First-principles data

- Ni₃Hf₂Si₈ (Amm2): r2SCAN meta-GGA volume of the conventional unit cell (Z = 2) 371.0 Å³